Computed values

Crystal & Space group & Functional & Result \\
\hline
CoIn$_{2}$Mg$_{2}$ & No. 123 & PET-OMat-S (machine-learned potential) & volume of the conventional unit cell 118.4 Å³; number of formula units Z 1 \\
Pb2ZrTiO6 & I4mm & r2SCAN & cell volume V (20 atoms) 271.3 Å³ \\
AlCoMo$_{2}$Ti$_{4}$ & No. 166 & r2SCAN & unit-cell volume (hexagonal axes) 360.7 Å³; number of atoms in the cell 24 \\
scandium sesquichloride & No. 12 & r2SCAN & conventional cell volume 466.6 Å³; number of atoms in the cell 20 \\
Mo$_{5}$N$_{8}$Nb$_{3}$ & No. 8 & PBE & unit cell volume (32 atoms) 332.3 Å³ \\
AsCoO$_{4}$ & No. 152 & r2SCAN+U & unit cell volume 258.8 Å³; number of atoms in the cell 18 \\
tetragonal lanthanum oxychloride & - & optB86b-vdW & cell volume (6 atoms) 115.6 Å³ \\
Co$_{3}$Cu$_{2}$NiW$_{2}$ & No. 5 & PBEsol & volume of the conventional unit cell (16 atoms) 188.8 Å³ \\
AgGaSn$_{2}$ & No. 123 & PBEsol & conventional cell volume (Z = 1) 86.76 Å³ \\
LuScAl2O6 & Pmc21 & r2SCAN & unit-cell volume 192.2 Å³; number of formula units Z 2 \\
Ca$_{2}$F$_{8}$PbSn & No. 99 & PET-MAD-S 1.6+D3(BJ) (machine-learned potential) & unit-cell volume (12 atoms) 179.2 Å³ \\
wurtzite AlN & P63mc & SCAN & volume of the conventional unit cell 41.39 Å³; number of atoms in the cell 4; volume per atom 10.35 Å³ \\